Calculated properties

## β1-Ni3Si
DFT-PBEsol results
average v_F: 1.677 10⁵ m/s

## antifluorite Li2Se, -2% axial strain in the [111] direction
GLLB-SC results
theoretical minimum direct band gap: 5.765 eV